First-principles data

When PdNi5Te4Se4 (Imm2) is calculated with mBEEF (remark: doubtful: it includes the strain energy of another functional's geometry), the alloy formation enthalpy from the F-43m parent compounds PdNi5Se8 and PdNi5Te8 is 21.12 meV/atom.